{"formula": "WRe3B5", "sg": "P63mc", "xc": "DFT-PBE", "volume of the conventional unit cell [Å³]": 186.5, "number of atoms in the cell": 18}
{"formula": "TaRhSn", "sg": "P6̄2m, #189", "xc": "DFT-r2SCAN", "cell volume V (9 atoms) [Å³]": 155.1}
{"formula": "ZrCoCuSi₂", "sg": "F222, #22", "xc": "DFT-r2SCAN", "unit cell volume [Å³]": 275.2, "number of formula units Z": 4}
{"formula": "SnTe₂", "sg": "I4̄2d, #122", "xc": "PBE+D3", "conventional cell volume [Å³]": 454.7, "number of atoms in the cell": 12}
{"formula": "Mn", "sg": "Fm3̄m, #225", "xc": "revPBE", "volume of the unit cell (4 atoms) [Å³]": 43.91}
{"formula": "wurtzite GaN", "xc": "TM", "volume of the unit cell [Å³]": 45.78, "number of formula units Z": 2, "volume per atom [Å³]": 11.44}
{"formula": "Sc3SnO", "sg": "P4/mbm", "xc": "DFT-r2SCAN", "cell volume [Å³]": 176.5, "number of atoms in the cell": 10}
{"formula": "Ca2Al3Se6", "sg": "C2/m", "xc": "PET-MAD-S 1.6 (machine-learned potential)", "cell volume V [Å³]": 506.1, "number of formula units Z": 2}
{"formula": "C28H24N2O4Te4", "sg": "P-1", "xc": "r2SCAN+D3(BJ)", "conventional cell volume [Å³]": 709.1, "number of atoms in the cell": 62}
{"formula": "SrGePN₃", "sg": "P3₁21, #152", "xc": "DFT-r2SCAN", "volume of the unit cell (18 atoms) [Å³]": 300.4}
{"formula": "Mg₄ZnCd₃Te₈", "sg": "C2, #5", "xc": "DFT-PBEsol", "volume of the unit cell [Å³]": 1055, "number of formula units Z": 2, "volume per atom [Å³]": 32.97}
{"formula": "La₂RhPt₃Sn₄", "sg": "P4̄m2, #115", "xc": "PET-OMAD-S (machine-learned potential)", "conventional cell volume (Z = 1) [Å³]": 219.5}
{"formula": "HgS", "sg": "P6₃mc, #186", "xc": "Stillinger-Weber (force field)", "cell volume (20 atoms) [Å³]": 502.6}
{"formula": "InSnI2Br", "sg": "Cm", "xc": "DFT-PBEsol", "unit cell volume (20 atoms) [Å³]": 758.8}
{"formula": "C₁₀H₆Cl₄O₂P₂", "sg": "P2₁, #4", "xc": "r2SCAN+rVV10", "volume of the conventional unit cell [Å³]": 658.1, "number of formula units Z": 2, "volume per atom [Å³]": 13.71}
{"formula": "InAs₃O₆", "sg": "P2₁, #4", "xc": "DFT-HSE06", "volume of the unit cell (Z = 2) [Å³]": 377.0, "volume per atom [Å³]": 18.85}
{"formula": "HfZrS₂Te₂", "sg": "C2/m, #12", "xc": "rev-vdW-DF2", "cell volume [Å³]": 308.4, "number of formula units Z": 2}
{"formula": "ScV₂BSi", "sg": "Cmcm, #63", "xc": "DFT-PBE", "cell volume (Z = 4) [Å³]": 291.6}
{"formula": "LiAg₃Pd₂H₄", "sg": "Amm2, #38", "xc": "DFT-PBE", "unit cell volume [Å³]": 228.2, "number of formula units Z": 2, "volume per atom [Å³]": 11.41}
{"formula": "BaFeO₄", "sg": "I4₁/a, #88", "xc": "DFT-r2SCAN", "unit cell volume (24 atoms) [Å³]": 370.8}
{"formula": "TiNiAl6", "sg": "C2", "xc": "DFT-r2SCAN", "conventional cell volume (48 atoms) [Å³]": 708.1}
{"formula": "Mg₂PbSiPAs₃", "sg": "P1, #1", "xc": "LAK", "unit cell volume [Å³]": 210.2, "number of formula units Z": 1, "volume per atom [Å³]": 26.28}
{"formula": "Sr₃Au₃Si", "sg": "C2/m, #12", "xc": "DFT-r2SCAN", "volume of the unit cell (28 atoms) [Å³]": 773.6, "volume per atom [Å³]": 27.63}
{"formula": "CdHgZn₂Se₄", "sg": "Pm, #6", "xc": "Stillinger-Weber (force field)", "unit cell volume [Å³]": 201.4, "number of formula units Z": 1}
{"formula": "La₂Cu₃ZnSn₄", "sg": "P4̄m2, #115", "xc": "DFT-PBEsol", "conventional cell volume [Å³]": 212.1, "number of atoms in the cell": 10, "volume per atom [Å³]": 21.21}
{"formula": "YMnF₆", "sg": "Fm3̄m, #225", "xc": "PET-OMat-S (machine-learned potential)", "cell volume V (32 atoms) [Å³]": 565.0}
{"formula": "LiSr₅GdMg₅O₁₂", "sg": "P2₁/m, #11", "xc": "DFT-r2SCAN", "unit cell volume (48 atoms) [Å³]": 622.6}
{"formula": "RbRuOF4", "sg": "P21/m", "xc": "r2SCAN+rVV10", "unit cell volume (Z = 2) [Å³]": 210.8}
{"formula": "CaV₂O₆", "sg": "C2/m, #12", "xc": "SevenNet-0 (machine-learned potential)", "remark": "doubtful: it relaxed to a cell whose proportions differ from the given one's by over 8%", "cell volume V [Å³]": 289.2, "number of atoms in the cell": 18, "volume per atom [Å³]": 16.07}
{"formula": "ScVO₂Br₂", "sg": "Pmm2, #25", "xc": "rVV10", "unit-cell volume [Å³]": 115.8, "number of formula units Z": 1}
{"formula": "AlTaC₂", "sg": "P6₃mc, #186", "xc": "optB88-vdW", "volume of the unit cell [Å³]": 105.2, "number of formula units Z": 2, "volume per atom [Å³]": 13.15}
{"formula": "B₂CSe", "sg": "I4̄2d, #122", "xc": "DFT-PBEsol", "unit cell volume (16 atoms) [Å³]": 155.4, "volume per atom [Å³]": 9.711}